Computed values

Sr₂La₂Cr₃MoO₁₂ (C2/m, monoclinic) | r²SCAN+U | electron effective mass along a 1.3 m₀ | electron effective mass along the b axis 4.1 m₀ | electron effective mass perpendicular to the ab plane 29 m₀
Be₈HfSc₃ (Fmmm, orthorhombic) | HSE (remark: doubtful: it includes the strain energy of another functional's geometry) | formation energy -0.1 eV/atom